| formula | space group | functional | result |
|---|---|---|---|
| RhSb | P63/mmc | r2SCAN | cell volume V (Z = 2) 76.64 Å³ |
| BrCuHgI | #156 | r2SCAN | cell volume V 128.7 Å³; number of formula units Z 1; volume per atom 32.18 Å³ |
| CuRh₃Zn₄ | #63 | r2SCAN | cell volume V 421.6 Å³; number of formula units Z 4; volume per atom 13.18 Å³ |
| F₇KMo₂ | #225 | HSE06 | cell volume V (40 atoms) 549.6 Å³ |
| C₇H₈CuN₄S₂ | #2 | r²SCAN+rVV10 | cell volume V 469.5 Å³; number of atoms in the cell 44 |
| BaCd₂Li₆O₆ | #148 | PBEsol | cell volume V (hexagonal axes) 501.3 Å³; number of formula units Z 3; volume per atom 11.14 Å³ |
| Sr2AuGaO4 | P4/mmm | PBE | cell volume V 121.9 Å³; number of atoms in the cell 8 |
| Co₂Ge₃Pt₂Si | #6 | PBEsol | cell volume V 113.8 Å³; number of formula units Z 1 |
| HoPdV | #189 | PBE | cell volume V (Z = 3) 176.5 Å³ |
| MgMnP | P4/nmm | MACE-MPA-0 (machine-learned potential) | cell volume V (Z = 2) 86.13 Å³ |
| BInTi₃ | #221 | r2SCAN | cell volume V (5 atoms) 80.65 Å³ |
| Cd₃Li | #139 | PBEsol | cell volume V (Z = 2) 151.9 Å³ |
| HgIn₂Se₂Te₂ | #3 | PET-OMAD-S (machine-learned potential) | cell volume V 221.2 Å³; number of formula units Z 1 |
| Al₁₀NbTi | #149 | PET-OMat-S (machine-learned potential) | cell volume V 195.3 Å³; number of atoms in the cell 12 |
| BaIn2Ga2 | I4/mmm | r²SCAN+SOC | cell volume V 258.7 Å³; number of formula units Z 2; volume per atom 25.87 Å³ |
| double perovskite tricalcium tungstate | - | r²SCAN+rVV10 | cell volume V 254.2 Å³; number of atoms in the cell 20 |